Simulation summary

Sc3NiPd (P21/m) by r2SCAN => states at the Fermi level 0.90 per eV per atom
glassy La0.53Ta0.27Al0.15Hf0.05O1.795 by r2SCAN+rVV10 (remark: a learned potential made the glass) => harmonic heat capacity (100 K) 0.155 J/(g K), harmonic heat capacity (150 K) 0.220 J/(g K), harmonic heat capacity (200 K) 0.269 J/(g K), harmonic heat capacity (250 K) 0.305 J/(g K), harmonic heat capacity (300 K) 0.330 J/(g K), harmonic heat capacity (400 K) 0.364 J/(g K)
RbCoBr3 (P63/mmc) by r2SCAN+U+rVV10 => volume 29.0 Å³ per atom
TiPd3Zn (C2/c) by r2SCAN => volume 14.7 Å³ per atom
zinc-blende CdS by r2SCAN => bulk modulus 61 GPa; vs experiment: CdS (hexagonal, P63mc): bulk modulus = 59 GPa (polycrystal, 293 K)
BaIrCl6 (C2/c) by HSE06 => calculated least direct gap 1.25 eV
Sr2AgNpS5 (Cmc21) by r2SCAN => calculated least direct gap 0.56 eV, calculated band gap with spin-orbit coupling 0.38 eV
La4Ce3AcN8 (R-3m) by r2SCAN => volume 18.0 Å³ per atom